formula & symmetry & case & functional & result \\
\hline
SrCaGe2N4 & I-4 & - & HSE06 & calculated smallest direct band-gap energy E$_g$,dir 3.88 eV; bandgap calculated with spin–orbit coupling (SOC) 3.88 eV \\
Mg$_3$Zr$_2$TiN$_6$ & C2/m & - & HSE06 + SOC & σ/τ (undoped, best-conducting axis, 900 K) 0.00027 ×10¹⁸ per Ω m s; electrical conductivity divided by relaxation time (undoped, second-best conducting axis, 900 K) 0.00026 ×10¹⁸ per Ω m s; smallest eigenvalue of the σ/τ tensor at zero doping and 900 K 0.00022 ×10¹⁸ per Ω m s \\
Rb3Nb(O2)4 & I-42m & electrons & r2SCAN + SOC & peak relaxation-time-normalized power factor at 300 K 5.0 ×10¹⁰ W/(m K² s); peak relaxation-time-normalized power factor at 600 K 6.7 ×10¹⁰ W/(m K² s); peak relaxation-time-normalized power factor at 900 K 5.8 ×10¹⁰ W/(m K² s) \\
LuYO4 & Cm & - & HSE06 & calculated E$_g$ 5.84 eV \\